Ag2 Ba1 In1 in #194; r2SCAN; occupation n_5p per Ba atom 6.0; centre of gravity of the occupied Ba 5p states with respect to the Fermi energy -14.22 eV; occupation n_4d per Ag atom 9.8; centre of gravity of the occupied Ag 4d states with respect to the Fermi energy -5.02 eV; occupation n_5s per In atom 1.5; centre of gravity of the occupied In 5s states with respect to the Fermi energy -5.70 eV
HfSnO3 in R-3; r2SCAN+rVV10 and r2SCAN; effective longitudinal optical phonon frequency 69 meV